Simulation summary

| formula | space group | case | method | result |
|---|---|---|---|---|
| BaIn$_2$Pt$_3$ | P6/mmm | - | DFT (r2SCAN) | computed band gap including spin-orbit coupling 0.00 eV |
| AgIn0.9Al0.1O2 | R-3m | random alloy | hybrid DFT (HSE06) | computed band gap including spin-orbit coupling 1.69 eV; computed minimum of E$_c$(k) − E$_v$(k) over the k-points evaluated 2.69 eV; computed band gap bowing parameter 0.36 eV |